{"formula": "Ga₆Ni₆Y", "sg": "Immm", "xc": "r2SCAN", "shear modulus of elasticity [GPa]": 73.7, "Young's modulus (Y) [GPa]": 190, "ν": 0.29, "crystallographic density Dx [g cm⁻³]": 8.19, "bulk modulus −V(∂P/∂V) [GPa]": 149, "universal anisotropy index A^U": 0.21}
{"formula": "potassium astatide", "sg": "Fm-3m", "xc": "r²SCAN+rVV10", "shear modulus of elasticity [GPa]": 6.3, "Young's modulus (Y) [GPa]": 16.3, "ν": 0.29, "crystallographic density Dx [g cm⁻³]": 4.47, "bulk modulus −V(∂P/∂V) [GPa]": 12.7, "universal anisotropy index A^U": 3.3}
{"formula": "BiAuNi", "sg": "F-43m", "xc": "r2SCAN", "shear modulus of elasticity [GPa]": 23.0, "Young's modulus (Y) [GPa]": 64.4, "ν": 0.40, "crystallographic density Dx [g cm⁻³]": 13, "bulk modulus −V(∂P/∂V) [GPa]": 107, "universal anisotropy index A^U": 0.20}
{"formula": "ZnLa₃", "sg": "P4/mmm", "xc": "r2SCAN", "shear modulus of elasticity [GPa]": 22.3, "Young's modulus (Y) [GPa]": 54.9, "ν": 0.23, "crystallographic density Dx [g cm⁻³]": 6.17, "bulk modulus −V(∂P/∂V) [GPa]": 33.6, "universal anisotropy index A^U": 0.59}
{"formula": "K₂LiN₃H₆", "sg": "P4₂/m", "xc": "r2SCAN", "shear modulus of elasticity [GPa]": 11.0, "Young's modulus (Y) [GPa]": 27.9, "ν": 0.26, "crystallographic density Dx [g cm⁻³]": 1.62, "bulk modulus −V(∂P/∂V) [GPa]": 19.5, "universal anisotropy index A^U": 0.15}
{"formula": "Zn₂YP₂", "sg": "P-3m1", "xc": "r2SCAN", "shear modulus of elasticity [GPa]": 41.2, "Young's modulus (Y) [GPa]": 107, "ν": 0.30, "crystallographic density Dx [g cm⁻³]": 5.06, "bulk modulus −V(∂P/∂V) [GPa]": 90.2, "universal anisotropy index A^U": 0.50}
{"formula": "L21 AlZrCu₂", "xc": "r2SCAN", "shear modulus of elasticity [GPa]": 55.3, "Young's modulus (Y) [GPa]": 147}
{"formula": "ZnPd₃NiBa₅", "sg": "Cmc2₁", "xc": "r2SCAN", "shear modulus of elasticity [GPa]": 12, "Young's modulus (Y) [GPa]": 32}
{"formula": "FeAl2B2", "sg": "P4/mbm", "xc": "PBEsol", "shear modulus of elasticity [GPa]": 134.1, "Young's modulus (Y) [GPa]": 331}
{"formula": "RbCu4S3", "sg": "P4/mmm", "xc": "r2SCAN", "shear modulus of elasticity [GPa]": 23, "Young's modulus (Y) [GPa]": 59}
{"formula": "W5Si3", "sg": "I4/mcm", "xc": "r2SCAN", "shear modulus of elasticity [GPa]": 137, "Young's modulus (Y) [GPa]": 354}
{"formula": "In₂Mn₃F₈", "sg": "C2/m", "xc": "r²SCAN+U+rVV10", "shear modulus of elasticity [GPa]": 6.8, "Young's modulus (Y) [GPa]": 18.4, "ν": 0.35, "crystallographic density Dx [g cm⁻³]": 3.91, "bulk modulus −V(∂P/∂V) [GPa]": 16.7, "universal anisotropy index A^U": 5.4}
{"formula": "Ni₂CoP₂O₈", "sg": "P2₁", "xc": "r²SCAN+U", "shear modulus of elasticity [GPa]": 56.7, "Young's modulus (Y) [GPa]": 145, "ν": 0.28, "crystallographic density Dx [g cm⁻³]": 4.31, "bulk modulus −V(∂P/∂V) [GPa]": 105, "universal anisotropy index A^U": 0.46}
{"formula": "Dy₄O₅Se", "sg": "P-3m1", "xc": "r2SCAN", "shear modulus of elasticity [GPa]": 60, "Young's modulus (Y) [GPa]": 158}
{"formula": "CaAu2In", "sg": "Fm-3m", "xc": "r2SCAN", "shear modulus of elasticity [GPa]": 18.9, "Young's modulus (Y) [GPa]": 52.1, "ν": 0.38, "crystallographic density Dx [g cm⁻³]": 10.7, "bulk modulus −V(∂P/∂V) [GPa]": 72.1, "universal anisotropy index A^U": 0.25}
{"formula": "Sc₄AsP₂Se", "sg": "P2/m", "xc": "r2SCAN", "shear modulus of elasticity [GPa]": 67.8, "Young's modulus (Y) [GPa]": 165, "ν": 0.22, "crystallographic density Dx [g cm⁻³]": 4.20, "bulk modulus −V(∂P/∂V) [GPa]": 97.1, "universal anisotropy index A^U": 0.31}